DFT results

Co2Rh4GaAl (P4/mmm, #123) by r²SCAN => resistivity × MFP, worst axis 25.9 ×10⁻¹⁶ Ω m², charge-current spin polarization P_j 91 %
TlAgFeBr4 (I-4, #82) by r2SCAN+U+rVV10 => Tl 6s orbital occupancy per atom 2.0, normalized first moment of the occupied Tl 6s projected density of states about the VBM -3.78 eV, Tl 6p orbital occupancy per atom 0.8, Ag 4d orbital occupancy per atom 9.9, normalized first moment of the occupied Ag 4d projected density of states about the VBM -2.14 eV, Fe 3d orbital occupancy per atom 6.2
TiCoPtZn (F-43m, #216) by GAM (remark: not the ground state; without LO-TO splitting) => ω_max(Γ) 252 1/cm
Fe2Sb3 (R-3c) by SevenNet-0 (machine-learned potential) (remark: doubtful: it relaxed to a cell whose proportions differ from the given one's by over 8%) => mean atomic volume 19.8 Å³ per atom
Sr2NiScPO3 (P4/nmm, #129) by r²SCAN => ε_2 at 3 eV excluding the intraband (Drude) term 2.1, ε_2 at 5 eV excluding the intraband (Drude) term 2.4
Hf2N2S (Immm, #71), (011) surface plane, top layer N, then Hf by r²SCAN => average surface stress (f_xx + f_yy)/2 (positive in tension) 0.6 N/m
Ti4ZnGeC2 (P-6m2, #187), (11-20) surface plane, 4.6 Å slab by HSE06 => computed energy band gap 0.00 eV
AgCdInSe3 (Cc, #9) by TPSSh => computed energy band gap 0.73 eV